Computed values

Formula	Symmetry	Theory	Remark	Result
CaCuFeGe2	#119	AM05	not the ground state	density of states N(E) averaged over approximately EF ± 0.2 eV 0.686 states/eV per atom; electron spin polarization in an energy window around EF -32.90 %; maximum atom-resolved spin moment 2.074 μ_B
TiNbMo3Al3	#25	BLYP	-	density of states N(E) averaged over approximately EF ± 0.2 eV 0.704 states/eV per atom